CaPtP (P63/mmc) / r2SCAN / unit cell volume (Z = 2): 119.6 Å³
SnSiGe2 (P3m1) / PBE / unit cell volume: 310.1 Å³ / number of formula units Z: 3 / volume per atom: 25.84 Å³
NbIrGa (P-62m) / MS2 / unit cell volume: 137.0 Å³ / number of atoms in the cell: 9
NaLiBaSnO4 (I-4) / r2SCAN+D3(BJ) / unit cell volume: 234.3 Å³ / number of atoms in the cell: 16 / volume per atom: 14.65 Å³
SrTl2Pb (P4/mmm) / r2SCAN / unit cell volume: 122.7 Å³ / number of formula units Z: 1 / volume per atom: 30.67 Å³
ScBe2P2 (P-3m1) / r2SCAN / unit cell volume (Z = 1): 70.55 Å³
CaMnGa3 (I-4m2) / r2SCAN / unit cell volume: 192.9 Å³ / number of formula units Z: 2
La2GaSn2Ge (P-6m2) / PET-OMat-S (machine-learned potential) / unit cell volume: 164.0 Å³ / number of atoms in the cell: 6 / volume per atom: 27.33 Å³
Tm2RuCo2Ga9 (Cmcm) / PBE / unit cell volume: 897.1 Å³ / number of formula units Z: 4 / volume per atom: 16.02 Å³
Ti2P (P-62m) / r2SCAN / unit cell volume: 132.2 Å³ / number of atoms in the cell: 9 / volume per atom: 14.69 Å³
TiWAl (P-6m2) / PET-OMat-S (machine-learned potential) / unit cell volume: 48.21 Å³ / number of formula units Z: 1
RbCsO (F-43m) / LDA / unit cell volume: 307.0 Å³ / number of formula units Z: 4
Zr3S4Se2 (P31m) / r2SCAN+D3(BJ) / unit cell volume: 213.5 Å³ / number of atoms in the cell: 9 / volume per atom: 23.72 Å³
Li4MnVP3O12 (P1) / PBEsol / unit cell volume (Z = 2): 466.5 Å³
AgInTe2 (I-42d) / r2SCAN / unit cell volume (Z = 4): 545.4 Å³
Cd2SSe (P-4m2) / Stillinger-Weber (force field) / unit cell volume (4 atoms): 104.9 Å³ / volume per atom: 26.23 Å³
SnCSi22 (Amm2) / PBEsol / unit cell volume (Z = 2): 935.9 Å³
GaAl3Sb4 (P-43m) / r2SCAN+rVV10 / unit cell volume: 232.2 Å³ / number of formula units Z: 1 / volume per atom: 29.02 Å³
Sr6Bi2PI3 (C2/m) / r2SCAN+rVV10 / unit cell volume (24 atoms): 919.2 Å³
ilmenite-type MgGeO3 / HSE06 / unit cell volume (hexagonal axes, 30 atoms): 290.1 Å³ / volume per atom: 9.670 Å³
InB4As5 (Imm2) / r2SCAN / unit cell volume (Z = 2): 320.9 Å³ / volume per atom: 16.04 Å³
calcite-type GaBO3 (R-3c) / PBEsol / unit cell volume (hexagonal axes, 30 atoms): 258.1 Å³
KLi2Bi (R-3m) / r2SCAN / unit cell volume (hexagonal axes, Z = 3): 354.2 Å³
ZrRhIn5 (P4/mmm) / r2SCAN / unit cell volume: 151.5 Å³ / number of atoms in the cell: 7